crystal; symmetry; method; result
IrSi2Zr2; Immm; DFT-r2SCAN; "calculated density 8.550 g/cm³; average nearest-neighbor distance 2.566 Å; cell parameter a 3.792 Å; lattice parameter b 5.316 Å; unit-cell edge length c 8.302 Å; avg. NN distance at the Ir site (4 neighbors) 2.393 Å"
Br6ThTl2; C2/c; r2SCAN+rVV10; "calculated density 6.51 g/cm³; decomposition energy (negative if stable) -28 meV/atom; crystal binding energy relative to isolated atoms 3.74 eV per atom"
In6Nb3Si; P-6m2; DFT-r2SCAN; "calculated density 7.91 g/cm³; decomposition energy (negative if stable) 168 meV/atom; crystal binding energy relative to isolated atoms 3.93 eV per atom; Fermi-level density of states 0.55 per eV per atom"
Ti3Zn2O; P4132; DFT-r2SCAN; "calculated density 6.11 g/cm³; decomposition energy (negative if stable) -6 meV/atom; crystal binding energy relative to isolated atoms 4.46 eV per atom; Fermi-level density of states 0.65 per eV per atom"